{"formula": "Al0.8Dy0.2O1.5 on top of GaN", "xc": "r²SCAN with hybrid band edges", "remark": "a learned potential made the glass; 4f levels left out", "valence band offset (VBO, barrier for holes) [eV]": 1.338}
{"formula": "monoclinic HfZnGa", "sg": "#12", "xc": "r²SCAN", "Bader volume averaged over Hf sites [Å³]": 15.6, "Bader volume averaged over Zn sites [Å³]": 15.8, "Bader volume averaged over Ga sites [Å³]": 18.3}
{"formula": "orthorhombic CaAuSi", "sg": "#51", "xc": "PET-OMAD-S (machine-learned potential)", "arithmetic mean of the Voigt and Reuss shear moduli [GPa]": 28.53, "VRH Young's modulus [GPa]": 75.24, "VRH Poisson's ratio": 0.319, "longitudinal wave speed cL in a polycrystal [km/s]": 3.951, "isotropic aggregate VS [km/s]": 2.039, "Debye temperature from elastic wave velocities [K]": 244.9}
{"formula": "tetragonal MoPd12Au3", "sg": "#123", "xc": "r²SCAN", "ΔEf [eV atom⁻¹]": -0.1}
{"formula": "monoclinic In2P2O7", "sg": "#14", "case": "hole carriers", "xc": "HSE06 + SOC", "remark": "The holes are so heavy that they may hop rather than move in bands, which the calculation assumes", "Seebeck coefficient at 600 K and a carrier concentration of 1e+18 cm⁻³ [μV K⁻¹]": 768, "Seebeck coefficient at 600 K and a carrier concentration of 1e+19 cm⁻³ [μV K⁻¹]": 569, "Seebeck coefficient at 600 K and a carrier concentration of 1e+20 cm⁻³ [μV K⁻¹]": 371, "Seebeck coefficient at 600 K and a carrier concentration of 1e+21 cm⁻³ [μV K⁻¹]": 177}
{"formula": "Al", "sg": "R-3m", "xc": "GGA-PBEsol", "DOS near EF (about ±0.4 eV) [states/eV per atom]": 0.250}
{"formula": "Ga5N2As2Sb", "sg": "R3m", "case": "+2% biaxial strain in the (0001) plane, other dimensions held", "xc": "SevenNet-0 (machine-learned potential)", "frequency of the lowest Γ-point optical mode (negative values denote imaginary frequencies) [1/cm]": 29.81}
{"formula": "tetragonal Bi2CmO4I", "sg": "#123", "xc": "r²SCAN", "VB1–VB2 splitting in the spin channel of the VBM [eV]": 0.63}
{"formula": "orthorhombic Lu3Bi5O12", "sg": "#19", "xc": "r²SCAN+U", "theoretical density [g/cc]": 9.25, "E_compound − E_competing phases [meV per atom]": 45}
{"formula": "orthorhombic LaInGe", "sg": "#63", "xc": "r²SCAN", "450 nm reflectance [%]": 53, "550 nm reflectance [%]": 51, "633 nm reflectance [%]": 50, "650 nm reflectance [%]": 50}
{"formula": "triclinic Zr48CoSi15", "sg": "#1", "xc": "LDA", "G [GPa]": 54, "Young's modulus E [GPa]": 141}
{"formula": "orthorhombic Y2RuIrAl", "sg": "#44", "xc": "r²SCAN", "N_4d(EF) of Y in states/(eV·Y atom)": 0.40, "N_4d(EF) of Ru in states/(eV·Ru atom)": 0.56, "N_5d(EF) of Ir in states/(eV·Ir atom)": 0.29, "N_3p(EF) of Al in states/(eV·Al atom)": 0.32}
{"formula": "tetragonal ZnBeGe2N4", "sg": "#82", "xc": "Boltzmann equation in r²SCAN", "coherence fraction κC/(κP + κC) at room temperature from r2SCAN BTE calculations [%]": 0.20, "lattice thermal conductivity anisotropy ratio κ_max/κ_min at room temperature (BTE, r2SCAN)": 1.22, "smallest eigenvalue of the κL tensor at room temperature (r2SCAN-BTE) [W m⁻¹ K⁻¹]": 47.41, "average phonon linewidth-to-frequency ratio at room temperature from the Boltzmann transport equation with r2SCAN [%]": 0.34, "r2SCAN direction-averaged lattice thermal conductivity κL at room temperature [W m⁻¹ K⁻¹]": 50.85}
{"formula": "CuMg30MnO32", "sg": "P4/mmm", "xc": "r²SCAN+U", "Bader volume averaged over Cu sites [Å³]": 8.8, "Bader volume averaged over Mg sites [Å³]": 4.5, "Bader volume averaged over Mn sites [Å³]": 9.0, "Bader volume averaged over O sites [Å³]": 14.0}
{"formula": "α-quartz-type boron arsenate", "case": "substitutional C impurity at the O site, site 6c at 0.13 0.72 0.29", "xc": "HSE", "remark": "further charges may be stable", "E(2+/4+) - E_VBM [eV]": 1.68, "E_CBM - E(2+/4+) [eV]": 4.89, "E(0/2+) - E_VBM [eV]": 2.73, "E_CBM - E(0/2+) [eV]": 3.84, "E(−/0) - E_VBM [eV]": 4.53, "E_CBM - E(−/0) [eV]": 2.04}
{"formula": "trigonal NiCoSnF6", "sg": "#149", "xc": "r²SCAN+U", "rate of change of the band gap with pressure [meV/GPa]": -79.9, "calculated derivative of the band gap with respect to ln V [eV]": 6.11, "calculated rate of change of the minimum vertical gap with the natural logarithm of volume [eV]": 6.12, "volume scaling exponent of the magnetic moment": 0.00, "bulk modulus [GPa]": 76.5}